Calculated properties

PoSe2 (C2/m) was studied in Boltzmann equation in r2SCAN+rVV10, where its relative coherence contribution to the lattice thermal conductivity at room temperature (BTE, r2SCAN) equals 2.27 %, its ratio of maximum to minimum directional lattice thermal conductivity at room temperature from the Boltzmann transport equation with the r2SCAN functional equals 3.47, its worst-direction phonon thermal conductivity k_ph at room temperature (Boltzmann transport, r2SCAN) equals 1.05 W/(m·K), its average relative linewidth ⟨Γ/ω⟩ at room temperature from the r2SCAN phonon Boltzmann equation equals 3.13 % and its r2SCAN BTE lattice thermal conductivity at room temperature, averaged over x, y and z equals 2.73 W/(m·K).

Within r2SCAN, tetragonal Ca2Ag3InGe4 (P-4m2, no. 115) is found to have an electric field gradient V_zz at Ca of 1.24 ×10²¹ V/m², an electric field gradient asymmetry η at the calcium nucleus of 0.29, a magnitude of C_Q(Ca) of 1.22 MHz, a highest Ca NQR frequency of 0.260 MHz, an electric field gradient V_zz at In of -4.28 ×10²¹ V/m² and an electric field gradient asymmetry η at the indium nucleus of 0.00.

tetragonal CaAg2Ge2 (P4/nmm, no. 129) was studied in r2SCAN, where its calcium 3d density of states at the Fermi energy per eV per calcium atom equals 0.26, its silver 4d density of states at the Fermi energy per eV per silver atom equals 0.092, its germanium 4s density of states at the Fermi energy per eV per germanium atom equals 0.048 and its germanium 4p density of states at the Fermi energy per eV per germanium atom equals 0.55.

monoclinic Rb3CoRh2Se6 (C2/m, no. 12) was studied in r2SCAN, where its electron band mass equals 0.41 m0.

rhombohedral CaScBi2 (R-3m, no. 166) was studied in r2SCAN+rVV10, where its Fermi-level density of states equals 0.44 per eV per atom.

Within r2SCAN, CaMgNi3B (P6/mmm) is found to have a shear elastic modulus of 53.7 GPa, a Young modulus of 137 GPa, a ν of 0.28, a volumetric mass density of 5.05 g/cm^3, a bulk modulus of 103 GPa and a Ranganathan–Ostoja-Starzewski anisotropy index of 0.50.

N-type carriers in antifluorite Li2O was studied in r2SCAN + spin-orbit coupling, where its thermoelectric power (TEP) at room temperature with doping of 1e+18 per cubic centimetre equals -508 μV/K, its thermoelectric power (TEP) at room temperature with doping of 1e+19 per cubic centimetre equals -312 μV/K, its thermoelectric power (TEP) at room temperature with doping of 1e+20 per cubic centimetre equals -134 μV/K and its thermoelectric power (TEP) at room temperature with doping of 1e+21 per cubic centimetre equals -34 μV/K.

Within r2SCAN, Ta3Sb (P4/mmm) is found to have a Fermi-level density of states of 0.51 per eV per atom.

hexagonal Sc3AlN2 (P63/mmc, no. 194) was studied in LDA, where its average DOS within approximately ±0.4 eV of the Fermi level equals 0.396 states/eV per atom.

tetragonal InSnO2F (P4mm, no. 99) was studied in r2SCAN and r2SCAN+rVV10 (remark: signs depend on the cell's orientation), where its electro-optic tensor element r33 equals 5.36 pm/V, its electro-optic tensor element r51 equals -3.04 pm/V and its electro-optic tensor element r13 equals 0.78 pm/V.

rhombohedral Ca4CdF10 (R-3m, no. 166) was studied in r2SCAN, where its number of electrons in occupied 4d states per Cd atom equals 10, its centre of gravity of the occupied Cd 4d states with respect to the top of the valence band equals -4.43 eV, its number of electrons in occupied 2p states per F atom equals 5.8 and its centre of gravity of the occupied F 2p states with respect to the top of the valence band equals -1.38 eV.

a (1 2 0)-oriented monoclinic AgBi2CuCl8 surface (P2/c, no. 13) was studied in r2SCAN, where its surface energy σ equals 0.12 J/m^2.